First-principles data

Calculations on Mg19C3N7S2I in P63/mmc with DFT (r2SCAN) yield a conventional cell volume of 937.6 Å³ and a number of formula units Z of 2.
With hybrid DFT (HSE06), we obtain for B1 lanthanum monoantimonide a unit-cell volume (Z = 4) of 279.0 Å³.
With BLYP, we obtain for TiTa2Si2 in P4/mbm a unit cell volume (10 atoms) of 161.8 Å³ and a volume per atom of 16.18 Å³.
Calculations on Ba2SnTe3 in Imm2 with r²SCAN+rVV10 yield a cell volume (12 atoms) of 485.6 Å³.
Calculations on Ta2Nb2VN5 in P-6m2 with DFT (PBEsol) yield a cell volume (Z = 1) of 102.3 Å³.
Calculations on PdNi2 in P-3m1 with BEEF-vdW yield a cell volume V of 38.59 Å³ and a number of formula units Z of 1.
With DFT (r2SCAN), we obtain for AgCu3Ga3 in I4mm a volume of the unit cell (14 atoms) of 199.1 Å³ and a volume per atom of 14.22 Å³.
Calculations on Sr2CuTeO6 (strontium copper tellurate) in Fm-3m with DFT (PBEsol) yield a conventional cell volume (40 atoms) of 493.7 Å³.
With MACE-MPA-0 (machine-learned potential), we obtain for ZrRuIrRh in Pmmm a conventional cell volume (4 atoms) of 62.98 Å³.
With hybrid DFT (HSE06), we obtain for YAuOS in R-3m a conventional cell volume (hexagonal axes, 24 atoms) of 416.4 Å³.
With HSEsol, we obtain for BaGe2O5 (barium digermanate) in Cmce a unit cell volume (64 atoms) of 762.2 Å³.
Calculations on Zr4MoGe3 in I4/mcm with DFT (PBEsol) yield a unit-cell volume of 575.8 Å³, a number of atoms in the cell of 32 and a volume per atom of 17.99 Å³.